First-principles data

Crystal  Symmetry  Case  Method  Remark  Result
PtTaS5  Cmcm, #63  conduction-band electrons  r2SCAN + spin-orbit coupling  The undoped crystal's own electrons and holes change the coefficient by 10 μV/K or more up to 10²⁰ per cm³ at 300 K, up to 10²⁰ at 600 K and up to 10²¹ at 900 K, and the second set's often at heavier doping and lower temperature too. Those values, of which some even have their sign reversed, hang on the overlap, and on giving electrons and holes the same relaxation time. r2SCAN can close a real gap. HSE06 gives these bands no gap  Seebeck coefficient α for a doping density of 1e+21/cm³ at 600 K -7 μV/K
Bi2Ti2O7  Fd-3m  electrons  r2SCAN + spin-orbit coupling  -  Seebeck coefficient α for a doping density of 1e+18/cm³ at 600 K -758 μV/K; Seebeck coefficient α for a doping density of 1e+19/cm³ at 600 K -560 μV/K; Seebeck coefficient α for a doping density of 1e+20/cm³ at 600 K -363 μV/K; Seebeck coefficient α for a doping density of 1e+21/cm³ at 600 K -174 μV/K
n = 2 Ruddlesden–Popper Hf2Ba3S7  -  hole carriers  HSE06 + spin-orbit coupling  -  Seebeck coefficient α for a doping density of 1e+18/cm³ at 600 K 698 μV/K; Seebeck coefficient α for a doping density of 1e+19/cm³ at 600 K 501 μV/K; Seebeck coefficient α for a doping density of 1e+20/cm³ at 600 K 310 μV/K; Seebeck coefficient α for a doping density of 1e+21/cm³ at 600 K 160 μV/K
Lu2Ba2O5  Ima2, #46  conduction-band electrons  HSE06 + spin-orbit coupling  -  Seebeck coefficient α for a doping density of 1e+18/cm³ at 600 K -500 μV/K; Seebeck coefficient α for a doping density of 1e+19/cm³ at 600 K -304 μV/K; Seebeck coefficient α for a doping density of 1e+20/cm³ at 600 K -129 μV/K
yavapaiite-type BaSnP2O8  -  hole carriers  HSE06 + spin-orbit coupling  -  Seebeck coefficient α for a doping density of 1e+18/cm³ at 600 K 750 μV/K; Seebeck coefficient α for a doping density of 1e+19/cm³ at 600 K 552 μV/K; Seebeck coefficient α for a doping density of 1e+20/cm³ at 600 K 354 μV/K; Seebeck coefficient α for a doping density of 1e+21/cm³ at 600 K 165 μV/K
C6H16O4SSn  P-1, #2  conduction-band electrons  r2SCAN + spin-orbit coupling  -  Seebeck coefficient α for a doping density of 1e+18/cm³ at 600 K -571 μV/K; Seebeck coefficient α for a doping density of 1e+19/cm³ at 600 K -374 μV/K; Seebeck coefficient α for a doping density of 1e+20/cm³ at 600 K -186 μV/K; Seebeck coefficient α for a doping density of 1e+21/cm³ at 600 K -37 μV/K
AgP2  P2_1/c, #14  hole carriers  HSE06 + spin-orbit coupling  -  Seebeck coefficient α for a doping density of 1e+18/cm³ at 600 K 514 μV/K; Seebeck coefficient α for a doping density of 1e+19/cm³ at 600 K 320 μV/K; Seebeck coefficient α for a doping density of 1e+20/cm³ at 600 K 163 μV/K; Seebeck coefficient α for a doping density of 1e+21/cm³ at 600 K 76 μV/K
TeSe2  R-3m  electrons  HSE06 + spin-orbit coupling  -  Seebeck coefficient α for a doping density of 1e+18/cm³ at 600 K -180 μV/K; Seebeck coefficient α for a doping density of 1e+19/cm³ at 600 K -187 μV/K; Seebeck coefficient α for a doping density of 1e+20/cm³ at 600 K -79 μV/K